formula  space group  functional  result
Pr(ClO3)3·2H2O  No. 19  r²SCAN+rVV10  average Bader volume of Pr 16.2 Å³; average Bader volume of H 2.0 Å³; average Bader volume of Cl 11.6 Å³; average Bader volume of O 15.4 Å³
ZrCuSi2  No. 129  DFT (r2SCAN)  average Bader volume of Zr 13.8 Å³; average Bader volume of Cu 12.4 Å³; average Bader volume of Si 17.8 Å³
Ba2Sr4Bi3O2  No. 139  r²SCAN+rVV10  average Bader volume of Ba 30.7 Å³; average Bader volume of Sr 20.1 Å³; average Bader volume of Bi 58.4 Å³; average Bader volume of O 19.5 Å³
Mg5Zn24  No. 217  DFT (r2SCAN)  average Bader volume of Mg 6.1 Å³; average Bader volume of Zn 17.1 Å³